Calculated properties

When Nb3MoO8 (space group Cm) is calculated with r2SCAN+U (remark: not an altermagnet), the spin polarisation of the current along its most favourable direction is 0.00 %, the maximum altermagnetic splitting ΔE$_{max}$ is 0.00 eV and the mean altermagnetic band splitting is 0.000 eV. When ErMnO$_3$ (space group Pnma, No. 62) is calculated with r2SCAN+U, the spin polarisation of the current along its most favourable direction is 0.00 %, the maximum altermagnetic splitting ΔE$_{max}$ is 0.00 eV, the mean altermagnetic band splitting is 0.000 eV and the energy of the lowest non-altermagnetic order relative to the lowest altermagnetic order is -4.2 meV per magnetic atom.